Computed values

With r2SCAN+rVV10, we obtain for NiGa2Te4 (P1) an E above hull of 74 meV per atom, a cohesion energy of 3.27 eV per atom, a D(E_F) of 0.10 per eV per atom, a Sommerfeld parameter γ from the bare DOS at E_F of 1.61 mJ/(mol K²), a mass density of 5.86 g/cm^3 and a formation energy E_f calculated with spin–orbit coupling (SOC) of -0.266 eV per atom.
With r²SCAN, we obtain for CoNi8Rh4 (C2/m) an E above hull of 7 meV per atom, a cohesion energy of 4.90 eV per atom, a D(E_F) of 0.93 per eV per atom, a Sommerfeld parameter γ from the bare DOS at E_F of 28.5 mJ/(mol K²) and a mass density of 10.21 g/cm^3.
Calculations on Sc3Mg2Al (P4/mmm) with r²SCAN yield an E above hull of 19 meV per atom, a cohesion energy of 3.38 eV per atom, a D(E_F) of 0.61 per eV per atom, a Sommerfeld parameter γ from the bare DOS at E_F of 8.64 mJ/(mol K²) and a mass density of 2.67 g/cm^3.
With r²SCAN, we obtain for Sc6PtP2Se3 (C2/m) an E above hull of 66 meV per atom, a cohesion energy of 5.39 eV per atom, a D(E_F) of 0.51 per eV per atom, a Sommerfeld parameter γ from the bare DOS at E_F of 14.5 mJ/(mol K²), a mass density of 5.30 g/cm^3 and a formation energy E_f calculated with spin–orbit coupling (SOC) of -1.701 eV per atom.
Calculations on O3-type NaTiS2 with r²SCAN yield an E above hull of 0.0 meV per atom, a cohesion energy of 4.52 eV per atom, a D(E_F) of 0.26 per eV per atom, a Sommerfeld parameter γ from the bare DOS at E_F of 2.48 mJ/(mol K²) and a mass density of 3.05 g/cm^3.
With r²SCAN, we obtain for Ba3Au2Ga2 (Immm) an E above hull of 57 meV per atom, a cohesion energy of 3.30 eV per atom, a D(E_F) of 0.53 per eV per atom, a Sommerfeld parameter γ from the bare DOS at E_F of 8.82 mJ/(mol K²), a mass density of 7.07 g/cm^3 and a formation energy E_f calculated with spin–orbit coupling (SOC) of -0.648 eV per atom.
Calculations on YZrCu (Cmcm) with r²SCAN yield an E above hull of 96 meV per atom, a cohesion energy of 4.63 eV per atom, a D(E_F) of 1.12 per eV per atom, a Sommerfeld parameter γ from the bare DOS at E_F of 7.92 mJ/(mol K²) and a mass density of 6.15 g/cm^3.
With r²SCAN, we obtain for Ti4Nb4Rh (I4/mmm) an E above hull of 40 meV per atom, a cohesion energy of 5.73 eV per atom, a D(E_F) of 1.47 per eV per atom, a Sommerfeld parameter γ from the bare DOS at E_F of 31.14 mJ/(mol K²) and a mass density of 7.30 g/cm^3.
With r²SCAN, we obtain for HoFeSi (P4/nmm) an E above hull of 43 meV per atom, a D(E_F) of 0.34 per eV per atom, a Sommerfeld parameter γ from the bare DOS at E_F of 2.40 mJ/(mol K²), a mass density of 7.65 g/cm^3 and a total moment (4f moments not included) of 2.96 μB per formula unit.
With r²SCAN, we obtain for MgHfTi (Cmcm) an E above hull of 85 meV per atom, a cohesion energy of 4.18 eV per atom, a D(E_F) of 0.66 per eV per atom, a Sommerfeld parameter γ from the bare DOS at E_F of 4.65 mJ/(mol K²), a mass density of 6.74 g/cm^3 and a formation energy E_f calculated with spin–orbit coupling (SOC) of 0.073 eV per atom.
With r²SCAN, we obtain for PdAgSb4 (P2_1/c) an E above hull of 84 meV per atom, a cohesion energy of 2.95 eV per atom, a D(E_F) of 0.49 per eV per atom, a Sommerfeld parameter γ from the bare DOS at E_F of 7.02 mJ/(mol K²), a mass density of 7.93 g/cm^3 and a formation energy E_f calculated with spin–orbit coupling (SOC) of -0.088 eV per atom.
Calculations on ScNi4Au (F-43m) with r²SCAN yield an E above hull of 0.0 meV per atom, a cohesion energy of 4.72 eV per atom, a D(E_F) of 0.85 per eV per atom, a Sommerfeld parameter γ from the bare DOS at E_F of 12.00 mJ/(mol K²), a mass density of 10.23 g/cm^3 and a formation energy E_f calculated with spin–orbit coupling (SOC) of -0.384 eV per atom.
Calculations on Mg2Zn5Ga4 (Immm) with r²SCAN yield an E above hull of 90 meV per atom, a cohesion energy of 2.01 eV per atom, a D(E_F) of 0.27 per eV per atom, a Sommerfeld parameter γ from the bare DOS at E_F of 6.9 mJ/(mol K²) and a mass density of 5.63 g/cm^3.
With r2SCAN+rVV10, we obtain for RbHgI6 (C2/m) an E above hull of 101 meV per atom, a cohesion energy of 1.76 eV per atom, a D(E_F) of 0.11 per eV per atom, a Sommerfeld parameter γ from the bare DOS at E_F of 2.00 mJ/(mol K²), a mass density of 4.69 g/cm^3 and a formation energy E_f calculated with spin–orbit coupling (SOC) of -0.472 eV per atom.
With r²SCAN, we obtain for CaLaY (P4/nmm) an E above hull of 36 meV per atom, a cohesion energy of 3.34 eV per atom, a D(E_F) of 1.08 per eV per atom, a Sommerfeld parameter γ from the bare DOS at E_F of 7.65 mJ/(mol K²) and a mass density of 3.87 g/cm^3.
With r2SCAN+rVV10, we obtain for 1T-TiSeS (P3m1) an E above hull of 0.0 meV per atom, a cohesion energy of 4.98 eV per atom, a D(E_F) of 0.11 per eV per atom, a Sommerfeld parameter γ from the bare DOS at E_F of 0.78 mJ/(mol K²) and a mass density of 4.25 g/cm^3.
With r²SCAN, we obtain for Mn4SnSb3 (P-6m2) an E above hull of 8 meV per atom, a cohesion energy of 3.16 eV per atom, a D(E_F) of 0.39 per eV per atom, a Sommerfeld parameter γ from the bare DOS at E_F of 7.36 mJ/(mol K²), a mass density of 6.82 g/cm^3 and a formation energy E_f calculated with spin–orbit coupling (SOC) of -0.180 eV per atom.
Calculations on Sc3Ru2Pt (P-3m1) with r²SCAN yield an E above hull of 0.0 meV per atom, a cohesion energy of 5.96 eV per atom, a D(E_F) of 0.42 per eV per atom, a Sommerfeld parameter γ from the bare DOS at E_F of 5.94 mJ/(mol K²), a mass density of 8.87 g/cm^3 and a formation energy E_f calculated with spin–orbit coupling (SOC) of -0.895 eV per atom.
With r²SCAN, we obtain for Zr5Fe2Au (I4/mcm) an E above hull of 104 meV per atom, a cohesion energy of 5.31 eV per atom, a D(E_F) of 0.82 per eV per atom, a Sommerfeld parameter γ from the bare DOS at E_F of 15.52 mJ/(mol K²), a mass density of 8.21 g/cm^3 and a formation energy E_f calculated with spin–orbit coupling (SOC) of -0.173 eV per atom.
With r²SCAN, we obtain for Y3Co2Sn4 (C2/m) an E above hull of 37 meV per atom, a cohesion energy of 4.43 eV per atom, a D(E_F) of 0.46 per eV per atom, a Sommerfeld parameter γ from the bare DOS at E_F of 9.90 mJ/(mol K²), a mass density of 6.95 g/cm^3 and a formation energy E_f calculated with spin–orbit coupling (SOC) of -0.556 eV per atom.
Calculations on YMgCuIn (F-43m) with r²SCAN yield an E above hull of 113 meV per atom, a cohesion energy of 3.34 eV per atom, a D(E_F) of 0.32 per eV per atom, a Sommerfeld parameter γ from the bare DOS at E_F of 3.04 mJ/(mol K²) and a mass density of 5.75 g/cm^3.
With r²SCAN, we obtain for La2NiPt4Sn3 (P-4m2) an E above hull of 92 meV per atom, a cohesion energy of 5.33 eV per atom, a D(E_F) of 0.71 per eV per atom, a Sommerfeld parameter γ from the bare DOS at E_F of 16.7 mJ/(mol K²), a mass density of 11.33 g/cm^3 and a formation energy E_f calculated with spin–orbit coupling (SOC) of -0.809 eV per atom.
With r²SCAN, we obtain for InGa2Ge2 (I4/mmm) an E above hull of 141 meV per atom, a cohesion energy of 3.03 eV per atom, a D(E_F) of 0.31 per eV per atom, a Sommerfeld parameter γ from the bare DOS at E_F of 3.70 mJ/(mol K²) and a mass density of 6.21 g/cm^3.
With r²SCAN, we obtain for Mg6Rh5Pt (Immm) an E above hull of 0.0 meV per atom, a cohesion energy of 4.15 eV per atom, a D(E_F) of 0.40 per eV per atom, a Sommerfeld parameter γ from the bare DOS at E_F of 11.4 mJ/(mol K²), a mass density of 7.99 g/cm^3 and a formation energy E_f calculated with spin–orbit coupling (SOC) of -0.548 eV per atom.